Calculated properties

According to r2SCAN, harmonic, at constant volume, Ba2Sc8Ni7Sb8S2 (space group P-4m2) has a harmonic heat capacity at 298 K by r2SCAN of 632 J/(mol K).